Computed values

Compound & Space group & Functional & Result \\
\hline
RuRh & C2/m & DFT (PBE) & unit-cell volume 111.5 Å³; number of formula units Z 4 \\
copper mercury gallium selenide CuHg$_2$GaSe$_4$ & I$\bar{4}$ & HSE06 hybrid DFT & unit-cell volume 407.2 Å³; number of formula units Z 2; volume per atom 25.45 Å³ \\
HfTi$_2$GeO$_8$ & C2/m & OFR2 & unit-cell volume (Z = 2) 254.4 Å³ \\
GeNCl & P4/nmm & r2SCAN+D4 & unit-cell volume (Z = 2) 111.5 Å³ \\
Sc-Cu compound Sc$_2$Cu$_3$ & I4/mmm & HISS & unit-cell volume (Z = 2) 161.6 Å³ \\
Ce-Pt compound CePt$_2$ & Fd$\bar{3}$m & revPBE+D3 & unit-cell volume 445.9 Å³; number of atoms in the cell 24; volume per atom 18.58 Å³ \\
SnGe$_3$C$_4$ & Pm & DFT (PBE) & unit-cell volume 110.0 Å³; number of formula units Z 1 \\
LiAg$_3$Cu$_2$P$_2$S$_8$ & C2 & r2SCAN meta-GGA & unit-cell volume (32 atoms) 622.3 Å³ \\
Sc5Ge3 & P63/mcm & RPBE & unit-cell volume (Z = 2) 333.9 Å³; volume per atom 20.87 Å³ \\
potassium ferrite & P31c & r2SCAN meta-GGA & unit-cell volume (24 atoms) 485.8 Å³; volume per atom 20.24 Å³ \\
NbNi2Sn & Fm-3m & rSCAN & unit-cell volume (16 atoms) 233.3 Å³ \\
V-Co-Pt-Ni compound V$_2$Co$_2$PtNi$_3$ & I4mm & DFT (PBEsol) & unit-cell volume (16 atoms) 185.0 Å³ \\
Ga5P2As2Sb & I-4m2 & GFN1-xTB (tight binding) & unit-cell volume 485.3 Å³; number of formula units Z 2; volume per atom 24.26 Å³ \\
Na3PoF & Pm-3m & r2SCAN meta-GGA & unit-cell volume 107.0 Å³; number of atoms in the cell 5; volume per atom 21.40 Å³ \\
ordered Ba$_{2.5}$Sr$_{0.5}$MgSi$_2$O$_8$ & P2/c & r2SCAN meta-GGA & unit-cell volume (56 atoms) 789.0 Å³ \\
zirconium germanate & Cmmm & HSE06 hybrid DFT & unit-cell volume (Z = 2) 132.5 Å³ \\